{"formula": "Ag3Cu3P2S8", "sg": "P1, #1", "xc": "r²SCAN", "DOS-weighted average of E − E_VBM over occupied S 3p states [eV]": -4.10}
{"formula": "Ga2VI8", "sg": "C2/m", "xc": "r2SCAN+U+rVV10", "DOS-weighted average of E − E_VBM over occupied I 5p states [eV]": -2.00}
{"formula": "Rb2TlInSe4", "sg": "I-4, #82", "xc": "r2SCAN+rVV10", "DOS-weighted average of E − E_VBM over occupied In 5s states [eV]": -5.88, "In 5p electron count per atom (filled states)": 1.6, "Se 4p electron count per atom (filled states)": 4.7, "DOS-weighted average of E − E_VBM over occupied Se 4p states [eV]": -1.65}
{"formula": "LaCrSe3", "sg": "Pnma", "xc": "r²SCAN", "DOS-weighted average of E − E_VBM over occupied Se 4p states [eV]": -3.18}